Cs2BaKrO2 (R-3m) by rev-vdW-DF2 → volume of the unit cell (hexagonal axes) 552.1 Å³, number of formula units Z 3
Au2ZnGa3 (P-4m2) by r²SCAN → conventional cell volume (6 atoms) 111.7 Å³, volume per atom 18.62 Å³
YSc3GaN5 (R3m) by PET-MAD-S 1.6 (machine-learned potential) → cell volume V (hexagonal axes, Z = 3) 345.5 Å³, volume per atom 11.52 Å³
Na2GeBr3Cl (Amm2) by HSE06 → unit cell volume (14 atoms) 412.6 Å³
W2KrTe4 (P-3m1) by r2SCAN+rVV10 → volume of the conventional unit cell (7 atoms) 195.4 Å³
InGaSnO5 (P2/m) by r²SCAN → cell volume V (Z = 4) 410.2 Å³
AgSn2 (I4/mcm) by r2SCAN+SOC → unit-cell volume (Z = 4) 284.2 Å³
Mg2Sc2Ni (Fmmm) by HSE06 (remark: doubtful: the k-mesh, or the interpolation on it, may be too coarse) → unit cell volume (Z = 4) 408.4 Å³
HfZrSi2O8 (I-4) by SevenNet-0 (machine-learned potential) → unit cell volume 239.8 Å³, number of atoms in the cell 24
Hf2RuNi (P4/mmm) by r²SCAN → volume of the unit cell 65.47 Å³, number of formula units Z 1, volume per atom 16.37 Å³
Mo(N3)3 (Pm-3m) by GGA-PBEsol → cell volume V 257.0 Å³, number of atoms in the cell 10, volume per atom 25.70 Å³
zincblende aluminium arsenide by MS2 → unit cell volume (8 atoms) 183.6 Å³, volume per atom 22.95 Å³
Nb3W3Al2 (R32) by r²SCAN → cell volume (hexagonal axes, 24 atoms) 391.6 Å³, volume per atom 16.32 Å³
CaLuRh2 (Cmmm) by r²SCAN → unit cell volume 152.9 Å³, number of atoms in the cell 8
ThRhBi (F-43m) by r2SCAN+rVV10 → unit-cell volume (Z = 4) 309.5 Å³, volume per atom 25.79 Å³
Na10CuAgAs4 (P2/m) by PBEsol+D3 → cell volume V 351.1 Å³, number of atoms in the cell 16
Mg2Li3NiIn2 (P-4m2) by SevenNet-l3i5 (machine-learned potential) → unit cell volume 139.7 Å³, number of formula units Z 1
LaEuPd6Au4 (Immm) by HSE06 → volume of the conventional unit cell (24 atoms) 471.2 Å³
ScRh4In3 (R-3m) by r²SCAN → unit cell volume (hexagonal axes, 24 atoms) 393.5 Å³, volume per atom 16.39 Å³
δ-titanium(III) nitride by GGA-PBEsol → unit cell volume (Z = 4) 74.32 Å³
zincblende mercury(II) selenide by MACE-MPA-0 (machine-learned potential) → unit-cell volume (Z = 4) 248.9 Å³
CsCuO (I4/mmm) by optB88-vdW → volume of the conventional unit cell (24 atoms) 600.1 Å³
BaPtTe (I4_1md) by HISS → unit cell volume 346.0 Å³, number of atoms in the cell 12
Ag5HF4 (R-3m) by PET-MAD-S 1.6 (machine-learned potential) → unit cell volume (hexagonal axes) 402.5 Å³, number of formula units Z 3
Ba4CaMg (P4/mmm) by r²SCAN → cell volume (Z = 1) 328.0 Å³
antifluorite Na2S (Fm-3m) by HSE06+D3 → cell volume (Z = 4) 257.2 Å³
AlAsS4 (I-4) by r²SCAN → conventional cell volume (12 atoms) 289.7 Å³, volume per atom 24.14 Å³
Co10InRh3Ni2 (Pm) by GGA-PBEsol → unit cell volume (Z = 1) 188.6 Å³
BaSrCd2Cr4O16 (P-4m2) by HSE06 → volume of the conventional unit cell 357.6 Å³, number of atoms in the cell 24
Sn4HgSeTe4 (I4mm) by GGA-PBEsol → conventional cell volume (20 atoms) 587.6 Å³
B2 CoTi (Pm-3m) by GGA-PBE → cell volume V 26.59 Å³, number of formula units Z 1
Zr4V3CrGe4 (C2/m) by r2SCAN+rVV10 → volume of the unit cell 397.2 Å³, number of atoms in the cell 24